First-principles data

Formula  Space group  Functional  Remark  Result
Ti-Mn-Co compound TiMnCo4  F-43m  r²SCAN  -  energy above hull 37 meV/atom; cohesive energy 4.68 eV/atom; states at Fermi level 1.03 per eV per atom; unenhanced Sommerfeld coefficient 14.52 mJ/(mol K²); density 7.65 g/cm³
Li8ScO6  R-3  r²SCAN  -  energy above hull 71 meV/atom; cohesive energy 4.43 eV/atom; states at Fermi level 0.46 per eV per atom; unenhanced Sommerfeld coefficient 16.5 mJ/(mol K²); density 2.50 g/cm³
Ti-Ir-In compound Ti2IrIn  P4/mmm  r²SCAN  -  energy above hull 25 meV/atom; cohesive energy 5.33 eV/atom; states at Fermi level 0.83 per eV per atom; unenhanced Sommerfeld coefficient 7.80 mJ/(mol K²); density 9.78 g/cm³; formation energy with spin-orbit coupling -0.612 eV/atom
MoMnB2  Amm2  r²SCAN  -  energy above hull 8 meV/atom; cohesive energy 5.80 eV/atom; states at Fermi level 0.22 per eV per atom; unenhanced Sommerfeld coefficient 2.08 mJ/(mol K²); density 7.49 g/cm³
rubidium cerium cadmium sulfide Rb3Ce2CdS6  C2/m  r2SCAN+rVV10  -  energy above hull 13 meV/atom; cohesive energy 4.32 eV/atom; states at Fermi level 0.89 per eV per atom; unenhanced Sommerfeld coefficient 25.3 mJ/(mol K²); density 4.19 g/cm³
rubidium europium fluoride Rb2EuF4  I4/mmm  r²SCAN  -  energy above hull 70 meV/atom; cohesive energy 4.35 eV/atom; states at Fermi level 0.42 per eV per atom; unenhanced Sommerfeld coefficient 6.93 mJ/(mol K²); density 4.19 g/cm³
lead iron indium oxide PbFeIn2O6  R3  r2SCAN+U  -  energy above hull 104 meV/atom; states at Fermi level 0.14 per eV per atom; unenhanced Sommerfeld coefficient 3.3 mJ/(mol K²); density 7.63 g/cm³; formation energy with spin-orbit coupling -1.561 eV/atom
Cu1 Se1 Te1  Pnma  r2SCAN+rVV10  -  energy above hull 34 meV/atom; cohesive energy 3.21 eV/atom; states at Fermi level 0.41 per eV per atom; unenhanced Sommerfeld coefficient 2.94 mJ/(mol K²); density 6.79 g/cm³; formation energy with spin-orbit coupling -0.093 eV/atom
Pd-Zn-In compound Pd3Zn2In  P4/mmm  r²SCAN  -  energy above hull 22 meV/atom; cohesive energy 3.51 eV/atom; states at Fermi level 0.36 per eV per atom; unenhanced Sommerfeld coefficient 5.04 mJ/(mol K²); density 10.36 g/cm³
sodium yttrium fluoride Na3YF7  Cm  r²SCAN  -  energy above hull 74 meV/atom; cohesive energy 4.42 eV/atom; states at Fermi level 0.07 per eV per atom; unenhanced Sommerfeld coefficient 1.6 mJ/(mol K²); density 3.22 g/cm³
FeCo14Ir  Amm2  r²SCAN  -  energy above hull 42 meV/atom; cohesive energy 4.86 eV/atom; states at Fermi level 0.66 per eV per atom; unenhanced Sommerfeld coefficient 24.6 mJ/(mol K²); density 10.04 g/cm³; formation energy with spin-orbit coupling 0.013 eV/atom
Sc-Cr-Bi compound Sc6CrBi2  P-62m  r²SCAN  -  energy above hull 0.0 meV/atom; cohesive energy 4.03 eV/atom; states at Fermi level 0.22 per eV per atom; unenhanced Sommerfeld coefficient 4.77 mJ/(mol K²); density 5.72 g/cm³; formation energy with spin-orbit coupling -0.428 eV/atom
ScMgMo  P4/nmm  r²SCAN  -  energy above hull 0.0 meV/atom; cohesive energy 3.82 eV/atom; states at Fermi level 0.65 per eV per atom; unenhanced Sommerfeld coefficient 4.59 mJ/(mol K²); density 4.50 g/cm³
Ba-La-Mg-Co compound BaLa2MgCo  P4/mmm  r²SCAN  -  energy above hull 122 meV/atom; cohesive energy 3.22 eV/atom; states at Fermi level 0.78 per eV per atom; unenhanced Sommerfeld coefficient 9.20 mJ/(mol K²); density 5.16 g/cm³
sodium chromium selenide NaCr2Se4  P2/m  r²SCAN  -  energy above hull 16 meV/atom; cohesive energy 3.51 eV/atom; states at Fermi level 0.34 per eV per atom; unenhanced Sommerfeld coefficient 5.67 mJ/(mol K²); density 4.60 g/cm³
hafnium silver germanide HfAgGe2  P4/nmm  r²SCAN  -  energy above hull 77 meV/atom; cohesive energy 4.53 eV/atom; states at Fermi level 0.36 per eV per atom; unenhanced Sommerfeld coefficient 3.40 mJ/(mol K²); density 10.1 g/cm³; formation energy with spin-orbit coupling -0.281 eV/atom
Th2Ag  I4/mcm  r²SCAN  -  energy above hull 16 meV/atom; cohesive energy 4.98 eV/atom; states at Fermi level 1.24 per eV per atom; unenhanced Sommerfeld coefficient 8.79 mJ/(mol K²); density 11.3 g/cm³; formation energy with spin-orbit coupling -0.069 eV/atom
P3 S1 Sc4  Cmmm  r²SCAN  -  energy above hull 2 meV/atom; cohesive energy 5.51 eV/atom; states at Fermi level 0.22 per eV per atom; unenhanced Sommerfeld coefficient 4.16 mJ/(mol K²); density 3.42 g/cm³
Ca-Y-Pd compound Ca2Y2Pd3  R-3m  r²SCAN  -  energy above hull 55 meV/atom; cohesive energy 4.23 eV/atom; states at Fermi level 0.81 per eV per atom; unenhanced Sommerfeld coefficient 13.37 mJ/(mol K²); density 5.61 g/cm³
zirconium tin phosphide Zr5SnP2  I4/mcm  r²SCAN  -  energy above hull 0.0 meV/atom; cohesive energy 5.91 eV/atom; states at Fermi level 0.80 per eV per atom; unenhanced Sommerfeld coefficient 14.96 mJ/(mol K²); density 6.71 g/cm³; formation energy with spin-orbit coupling -1.105 eV/atom
platinum rhodium selenide Pt5RhSe12  C2/m  r2SCAN+rVV10  -  energy above hull 12 meV/atom; cohesive energy 4.27 eV/atom; states at Fermi level 0.20 per eV per atom; unenhanced Sommerfeld coefficient 8.6 mJ/(mol K²); density 8.82 g/cm³; formation energy with spin-orbit coupling -0.439 eV/atom
Ho3WB7  Cmcm  r²SCAN  4f levels left out  energy above hull 0.0 meV/atom; states at Fermi level 0.12 per eV per atom; unenhanced Sommerfeld coefficient 3.0 mJ/(mol K²); density 9.70 g/cm³; formation energy with spin-orbit coupling -0.673 eV/atom
lanthanum gallium selenide La2GaSe  Cmcm  r2SCAN+rVV10  -  energy above hull 32 meV/atom; cohesive energy 5.02 eV/atom; states at Fermi level 0.56 per eV per atom; unenhanced Sommerfeld coefficient 5.28 mJ/(mol K²); density 6.25 g/cm³
Ba-Cu-Au compound Ba8CuAu3  R-3m  r2SCAN+rVV10  -  energy above hull 38 meV/atom; cohesive energy 3.14 eV/atom; states at Fermi level 0.82 per eV per atom; unenhanced Sommerfeld coefficient 23.2 mJ/(mol K²); density 5.10 g/cm³; formation energy with spin-orbit coupling -0.358 eV/atom
Ti-Ni-Cu compound TiNi6Cu  P4/mmm  r²SCAN  -  energy above hull 42 meV/atom; cohesive energy 4.75 eV/atom; states at Fermi level 0.79 per eV per atom; unenhanced Sommerfeld coefficient 14.88 mJ/(mol K²); density 8.70 g/cm³
Mn-Fe-Sn compound Mn2FeSn  Imm2  r²SCAN  -  energy above hull 58 meV/atom; cohesive energy 3.58 eV/atom; states at Fermi level 0.49 per eV per atom; unenhanced Sommerfeld coefficient 4.60 mJ/(mol K²); density 7.70 g/cm³; formation energy with spin-orbit coupling 0.014 eV/atom
Y-Sc-Ga compound YSc2Ga9  P4/mmm  r²SCAN  -  energy above hull 21 meV/atom; cohesive energy 3.66 eV/atom; states at Fermi level 0.41 per eV per atom; unenhanced Sommerfeld coefficient 11.6 mJ/(mol K²); density 6.32 g/cm³
Ti-Pd-Bi compound TiPd12Bi3  P4/mmm  r²SCAN  -  energy above hull 30 meV/atom; cohesive energy 4.11 eV/atom; states at Fermi level 0.73 per eV per atom; unenhanced Sommerfeld coefficient 27.5 mJ/(mol K²); density 12.18 g/cm³; formation energy with spin-orbit coupling -0.281 eV/atom
V-Pd-Pt compound VPd14Pt  P4/mmm  r²SCAN  -  energy above hull 16 meV/atom; cohesive energy 4.33 eV/atom; states at Fermi level 1.22 per eV per atom; unenhanced Sommerfeld coefficient 46.1 mJ/(mol K²); density 12.13 g/cm³; formation energy with spin-orbit coupling -0.098 eV/atom
vanadium iron germanide V12FeGe3  Pmmm  r²SCAN  -  energy above hull 7 meV/atom; cohesive energy 4.83 eV/atom; states at Fermi level 0.99 per eV per atom; unenhanced Sommerfeld coefficient 37.3 mJ/(mol K²); density 7.03 g/cm³
YNi5Ga7  Imm2  r²SCAN  -  energy above hull 42 meV/atom; cohesive energy 4.10 eV/atom; states at Fermi level 0.35 per eV per atom; unenhanced Sommerfeld coefficient 10.7 mJ/(mol K²); density 8.05 g/cm³
Co-Ni compound CoNi  R-3m  r²SCAN  -  energy above hull 35 meV/atom; cohesive energy 4.68 eV/atom; states at Fermi level 0.91 per eV per atom; unenhanced Sommerfeld coefficient 4.32 mJ/(mol K²); density 9.22 g/cm³